Simulation summary

When Co5Pd in #187 is calculated with PBEsol (remark: another spin order may be lower), the magnetic moment per formula unit is 8.48 μB.
When Eu2As6O11 in #1 is calculated with r²SCAN, the total spin moment is 14.00 μB/formula unit.
We ran r²SCAN on Ca4ZnGa in #123 and found that its net magnetic moment is 0.46 μB per formula unit.
We ran r2SCAN+rVV10 on NaLiZnGeO4 in I-4 and found that its total magnetic moment is 0.00 μB per formula unit.
We ran PBE on Cs3LuBr6 in #14 and found that its magnetic moment is 0.00 μB per formula unit.
When PbSe in #63 is calculated with r2SCAN+rVV10, the magnetic moment is 0.00 μB/formula unit.
We ran PBEsol on K2RuF6 in #164 (remark: other calculations of this phase find no net moment) and found that its magnetic moment is 2.00 μB per formula unit.
We ran PBE0 on SrMn2As2 in #164 (remark: in its own antiferromagnetic order) and found that its total magnetic moment per formula unit is 0.00 μB.